Calculations on Mg18Hg17GeS36 (C2) with r2SCANh yield a unit cell volume of 3480 Å³, a number of formula units Z of 2 and a volume per atom of 24.17 Å³. With rev-vdW-DF2, we obtain for TiPt2S5Se (P3m1) a unit cell volume of 172.5 Å³ and a number of atoms in the cell of 9. With GGA-PBEsol, we obtain for Ba2PbTiO6 (Fm-3m) a volume of the conventional unit cell of 562.9 Å³ and a number of atoms in the cell of 40. With rVV10, we obtain for LuSbI6 (C2) a unit cell volume of 663.7 Å³, a number of atoms in the cell of 16 and a volume per atom of 41.48 Å³.